Formula & Symmetry & Case & Method & Calculated E_gap [eV] \\
\hline
Co4AlB & I422 & spins parallel & DFT-PBEsol & 0.00 \\